With HSE06 on a learned potential's paths, we obtain for interstitial phosphorus diffusion in Ba2SrAl2P4 [C2/m] (path: the easiest) a migration barrier of 0.58 eV. Calculations on Zn2Si2PAs3 [C2] (ε_biax = +1% in the (001) plane) with r²SCAN yield a lowest optical phonon at the zone centre (negative if imaginary) of 87.58 cm⁻¹, a mean electronic relative permittivity of 10.68 and a long-wavelength refractive index (mean over directions) of 3.267.